Calculated properties

According to HSE06, tetragonal Hg2GeSiP4 (I-4) has a calculated band gap of 1.42 eV.
At the r2SCAN level, FeSeS (Pmn21) shows a Fe a-axis RMS displacement at 298 K of 0.055 Å, an rms displacement u_rms of Fe along [010] at T = 298 K of 0.053 Å, a root mean square atomic displacement (Fe, ∥ c, 298 K) of 0.052 Å, a Se a-axis RMS displacement at 298 K of 0.057 Å, an rms displacement u_rms of Se along [010] at T = 298 K of 0.057 Å and a root mean square atomic displacement (Se, ∥ c, 298 K) of 0.054 Å.
According to r2SCAN, rhombohedral Sc4Co2CuZn (R-3m) has a σ_abs/V for a small spherical nanoparticle in water at λ = 400–700 nm of 19 μm²/μm³ and a σ_abs/V for a small spherical nanoparticle in water at λ = 700–1350 nm of 8.9 μm²/μm³.
At the rMS-RPBEl level, tetragonal ordered AlP0.8Sb0.2 (I-4) shows a calculated largest E_g near the Fermi energy of 1.651 eV and a calculated HOMO-LUMO energy gap ΔE_HL of 1.651 eV.
At the r2SCAN level, rhombohedral CaGa2As2O7 (R32) shows a rigidity modulus of 24.3 GPa, a modulus of elasticity of 65.4 GPa, a Poisson's ratio σ of 0.35, a volumetric mass density of 4.02 g/cm3, a bulk modulus of elasticity of 67.7 GPa and an elastic anisotropy index Aᵁ of 2.0.
According to r2SCAN+rVV10 with HSE06 band edges, an Al2O3(01-12) (R-3c)/K2PtCl4(001) (P4/mmm) junction has a VBO (Al2O3 relative to K2PtCl4) of -0.480 eV and a CBO (Al2O3 relative to K2PtCl4) of 4.65 eV.
At the r2SCAN level, orthorhombic La2Zn3Sn (Fmmm) shows a D(E_F) of 0.55 per eV per atom.
At the r2SCAN level, triclinic Ba3Bi2V3O14 (P-1) shows a volume per atom of 16.5 Å³ per atom.
Experiment gives LiF (Fm-3m) a shear modulus of 48.5 GPa, a Young's modulus of 116 GPa (cubic, polycrystal, 293 K), a Poisson's ratio of 0.216 (NaCl structure, polycrystal, 298 K, Voigt-Reuss-Hill average of single-crystal constants, from single-crystal elastic constants), a C11 of 112 GPa (rocksalt) and a C12 of 42 GPa (rock-salt, single crystal, 293 K). At the PBEsol level, rocksalt LiF shows a G_iso of 52.0 GPa, an E_iso of 126 GPa, a Poisson's ratio of a randomly oriented polycrystal of 0.209, an elastic constant C11 of 126 GPa, an elastic constant C12 of 45.4 GPa and an elastic constant C13 of 45.4 GPa.
According to r2SCAN+U, monoclinic YTiO3 (Cc) (at 300 kelvin) has a phonon frequency at which cumulative κ_lat reaches 50% of the total of 61 1/cm and a phonon frequency at which cumulative κ_lat reaches 90% of the total of 152 1/cm.
At the r2SCAN level, monoclinic Hf2Zr5C3N4 (Cm) shows an average DOS within approximately ±0.4 eV of the Fermi level of 0.219 states/eV per atom.
According to r2SCAN+rVV10, rhombohedral K2MnHf3S8 (R3m) has an energy separation to the next valence band of the same spin of 0.21 eV.
At the r2SCAN level, rhombohedral Ni3Se2 shows an average DOS within approximately ±0.2 eV of the Fermi level of 0.419 states/eV per atom.
At the r2SCAN+rVV10 level, orthorhombic Rb2HgHCl5 (Cmc21) shows a mean atoms-in-molecules (AIM) charge on Rb of 0.86 e, a mean atoms-in-molecules (AIM) charge on Hg of 0.93 e, a mean atoms-in-molecules (AIM) charge on H of 0.40 e and a mean atoms-in-molecules (AIM) charge on Cl of -0.61 e.
At the r2SCAN level, Y2Ni2Pd (Immm) shows a single-crystal elastic constant C11 of 144 GPa, a single-crystal elastic constant C12 of 107 GPa, a single-crystal elastic constant C13 of 78.7 GPa, a single-crystal elastic constant C22 of 115 GPa, a single-crystal elastic constant C23 of 85.7 GPa and a single-crystal elastic constant C33 of 143 GPa.
According to r2SCAN, EuMoO4F (P21/c) has a rigidity modulus of 35.0 GPa, a modulus of elasticity of 91.6 GPa, a Poisson's ratio σ of 0.31, a volumetric mass density of 5.38 g/cm3, a bulk modulus of elasticity of 79.1 GPa and an elastic anisotropy index Aᵁ of 0.18.